Computed values

Within r2SCAN, intermetallic MgGa12Al6 (space group R-3m) is found to have a spectral extent of optical hyperbolicity of 0.00 eV and an average interband ε₂ between 800 and 2500 nm of 113.